Sr2Co(SeO3)2Cl2 (space group P21/c) was studied in r2SCAN+U (remark: without LO-TO splitting), where its highest zone-center phonon equals 842 cm-1.
Within r2SCAN+rVV10, C5H10N3O4P (space group P-1) is found to have a gap slope with pressure of -76.0 meV/GPa, a calculated gap slope with log volume of 1.30 eV, a calculated least direct gap slope with log volume of 0.60 eV and a hydrostatic bulk modulus of 17.1 GPa.
Mg16AgZn12 (space group Cm) was studied in r²SCAN, where its volume equals 18 Å³/atom.
Within r²SCAN, PtInS (space group Pmn21) is found to have a mean Bader charge (Pt) of -0.34 e, a mean Bader charge (In) of 0.91 e and a mean Bader charge (S) of -0.56 e.
Within r²SCAN, Nb6CP2 (space group P21/c) is found to have a field gradient Vzz (C) of 0.52 ×10²¹ V/m², a field gradient's asymmetry (C) of 1, a field gradient Vzz (P) of -2.00 ×10²¹ V/m² and a field gradient's asymmetry (P) of 0.39.
Within r²SCAN, Ca2TeF2 (space group I4/mmm) (300 K) is found to have a median free path (heat carriers) of 8.0 nm, a median speed (heat carriers) of 2.6 km/s and a median lifetime (heat carriers) of 3.5 ps.
Within r²SCAN, Rb2Ga2Sb2O7 (space group P-3m1) is found to have an elastic constant (C11) of 131 GPa, an elastic constant (C12) of 55.9 GPa, an elastic constant (C13) of 17.9 GPa, an elastic constant (C33) of 51.0 GPa, an elastic constant (C44) of 10.0 GPa and an elastic constant (C14) of -0.4 GPa.
Within r²SCAN, CrMnIrSi (space group F-43m) is found to have a lattice constant a of 6.045 Å.
Sr2RhPuO6 (space group P21/c) was studied in r2SCAN shifted to the HSE06 gap, where its refractive index at 589 nm (nearly perpendicular to the bc plane) equals 3.04, its refractive index at 589 nm (at 6° from c) equals 3.10 and its refractive index at 589 nm (along b) equals 3.16.
Within r2SCAN+rVV10 shifted to the HSE06 gap, AlHI (space group P-1) is found to have a refractive index at long wavelengths of 2.18, an electronic permittivity of 4.77, a refractive index at 589 nm of 2.31, a birefringence at long wavelengths of 0.281, a birefringence at 589 nm of 0.336 and a Abbe number of 12.
Within r2SCAN+rVV10, a (01-18)-oriented surface of As2Te2Se (space group R-3m) (Te termination above As) is found to have an outer atoms move out from slab middle (Te) of -0.01 Å.
Within r²SCAN, Ca2IrPd3As4 (space group P-4m2) is found to have a field gradient Vzz (Ca) of -0.38 ×10²¹ V/m², a field gradient's asymmetry (Ca) of 0.10, a quadrupole coupling size (Ca) of 0.373 MHz and a highest NQR line (Ca) of 0.080 MHz.